| crystal | symmetry | case | functional | remark | result |
|---|---|---|---|---|---|
| Pt2S3Te | C2/m, No. 12 | - | HSE06+D3(BJ) | doubtful: it includes the strain energy of another functional's geometry | energy per atom referenced to the Pm atomic arrangement 14.84 meV atom⁻¹ |
| ScBC | Cmcm | - | r2SCAN with the coupling to phonons | - | electronic specific heat coefficient γ calculated with r2SCAN 1.60 mJ/(mol K²) |
| orthorhombic LaRh(010) on orthorhombic Ca2SnO4(010) | - | - | r2SCAN+rVV10 | this method failed a lab check: work of separation | separation work 2.22 J m⁻² |
| Rb2K2CuCdSnAs | Pmma | - | r²SCAN | - | V/N 35.4 Å^3/atom |
| AlGa2O6V | C2/c, No. 15 | - | r2SCAN+U | - | conduction-band density-of-states effective mass 14 m0; effective density of states for electrons at T = 300 K 1.3e+21 cm⁻³; E(next same-spin CB) − E(lowest CB) 0.60 eV; hole effective mass 6.6 m0; m_h* (DOS) 5.6 m0; N_v at 300 K 3.4e+20 cm⁻³ |
| C13H11Cl2N3O3 | P2_1, No. 4 | - | HSE06 | - | computed E_g 2.99 eV |
| a-Co-Ni-B (35 at.% Ni and 16 at.% B, balance Co) | - | - | r²SCAN | a learned potential made the glass; some cells are partly ordered; this method failed its lab check | phononic thermal conductivity k_ph at 300 K 0.97 W/(m·K) |
| As2Ba3Mn2Te2 | I4/mmm, No. 139 | - | PBEsol with ACBN0's U's | - | site-averaged ACBN0 Hubbard correction U for the p manifold of the anion with the highest electronegativity 1.6 eV |
| Ca4HfN4 | P-1, No. 2 | - | r²SCAN | - | bulk modulus B 95 GPa |
| CaO12Pd3V4 | R-3, No. 148 | - | r2SCAN+U | - | computed band gap of the insulating spin channel 0.78 eV |
| ErH3 (erbium trihydride) | P-3c1, No. 165 | - | r2SCAN with spin–orbit coupling | The undoped crystal's own electrons and holes change the coefficient by 10 μV/K or more up to 10¹⁹ per cm³ at 300 K, up to 10²⁰ at 600 K and up to 10²⁰ at 900 K, and the second set's often at heavier doping and lower temperature too. Those values hang on the gap, and on giving electrons and holes the same relaxation time. r2SCAN can close a real gap. In the DFT code and without spin-orbit coupling, HSE06 gives these bands a gap of 0.15 eV | Seebeck coefficient S_a of the undoped material at 300 K 1 μV/K; Seebeck coefficient S_a of the undoped material at 600 K 2 μV/K; Seebeck coefficient S_a of the undoped material at 900 K 3 μV/K; Seebeck coefficient along c at zero doping and T = 300 K 16 μV/K; Seebeck coefficient along c at zero doping and T = 600 K 22 μV/K; Seebeck coefficient along c at zero doping and T = 900 K 24 μV/K |
| F7IrPb | P-1, No. 2 | recoil-free γ-ray resonance absorption by iridium-193 | r2SCAN+rVV10 | - | δ_IS (Ir, rel. to Ir metal) -0.42 mm/s |
| La6O12W | R-3, No. 148 | neutral V_{La} center, μ_La at the La-rich limit | r²SCAN | - | formation energy before geometry optimization 15.01 eV; change in total magnetic moment 1 μ_B |
| Fe4MgTi | F-43m, No. 216 | - | r²SCAN | - | shear modulus G 58.5 GPa; Young's modulus E 148 GPa; Poisson's coefficient ν 0.27; density ρ 6.03 g cm⁻³; bulk modulus −V(∂P/∂V) 107 GPa; Ranganathan–Ostoja-Starzewski anisotropy index 0.62 |
| Mg2PdSc3 | Cmmm, No. 65 | - | r²SCAN | - | avg. Bader charge (Sc) 1.20 e; avg. Bader charge (Mg) -0.20 e; avg. Bader charge (Pd) -3.20 e |
| Ca3O6Ru | P2_1/c, No. 14 | absolute temperature 600 K | r²SCAN | - | lattice thermal conductivity 1.8 W/(m·K); isotopically pure lattice thermal conductivity 1.8 W/(m·K); lattice thermal conductivity of a polycrystal with 100 nm grains 1.7 W/(m·K); lattice heat diffusivity 0.60 mm²/s; volumetric specific heat at constant volume 3.08 MJ/(m³ K); anharmonic phonon line width in % of frequency (heat-capacity-weighted average) 7.5 |